Computed values

Ca3BeV12O32 (space group P1); r2SCAN+U; bulk modulus 59 GPa
cubic CdSe(110)/cubic Cu<sub>2</sub>O(110) interface; r2SCAN+rVV10; shortest distance across 2.27 Å
PbZrB<sub>2</sub>O<sub>6</sub> (space group R-3c, no. 167); r2SCAN shifted to the HSE06 gap; onset of direct absorption at 1 per μm 5.60 eV; computed onset above band gap 0.12 eV; onset of direct absorption at 10 per μm 5.73 eV; direct absorption at 589 nm 0.00 per μm; efficiency of an ideal solar cell 0.5 μm thick by direct absorption 0.0 %
In<sub>2</sub>Zr<sub>3</sub>Hf<sub>3</sub> (space group Pmmm, no. 47); r²SCAN; colour CIELAB (L*) 80; colour CIELAB (a*) 4; colour CIELAB (b*) 3; colour CIELAB (C*) 4
Ti2MoSn (space group P4/mmm); GGA-PBEsol; formation energy -0.37 eV/atom
CuAg<sub>6</sub>S<sub>4</sub> (space group C2, no. 5); r²SCAN; plasma frequency 1.59 eV; rms Fermi velocity 2.14 ×10⁵ m/s; resistivity times mean free path 46.0 ×10⁻¹⁶ Ω m²; lowest plasma frequency 1.18 eV; highest plasma frequency 1.97 eV; resistivity times mean free path along best axis 32.4 ×10⁻¹⁶ Ω m²
TaInBa<sub>4</sub>O<sub>8</sub> (space group Cmmm, no. 65); r²SCAN; electrons per atom (filled shells, Ba 5p) 5.9; band centre from the valence band top (filled shells, Ba 5p) -10.72 eV; electrons per atom (filled shells, In 5s) 0.6; band centre from the valence band top (filled shells, In 5s) -4.97 eV; electrons per atom (filled shells, In 5p) 0.7; band centre from the valence band top (filled shells, In 5p) -3.07 eV
AgPd<sub>4</sub>Mg (space group Cmmm, no. 65); r²SCAN; states at the Fermi level 0.45 per eV per atom
AlHo<sub>3</sub>C (space group Pm-3m, no. 221), p-type carriers; HSE; Seebeck coefficient at 300 K (doping 1e+18 per cm³) -32 μV/K; Seebeck coefficient at 300 K (doping 1e+19 per cm³) -30 μV/K; Seebeck coefficient at 300 K (doping 1e+20 per cm³) -10 μV/K; Seebeck coefficient at 300 K (doping 1e+21 per cm³) 36 μV/K
NbZrCAs (space group P-3m1, no. 164), P-3m1 chemical order, 10% hetero-pairs; GGA-PBEsol; density of states within about 0.4 eV of the Fermi level 0.220 states/eV per atom
Mg<sub>2</sub>SiGeO<sub>6</sub> (space group C2/m, no. 12); rigid-ion Morse (force field); volume 9.1 Å³/atom
MnMgBr<sub>6</sub> (space group P312, no. 149); AM05; net magnetic moment 0.38 μB/atom